Computed values

Sr2GeO4 [#33] | DFT (r2SCAN) | spontaneous polarization 1.0 μC cm⁻² | upper bound on the polarization switching barrier 4.8 meV per atom | upper bound to the double-well depth of the polar distortion 3.8 meV per atom | E_nonpolar − E_polar 3.8 meV per atom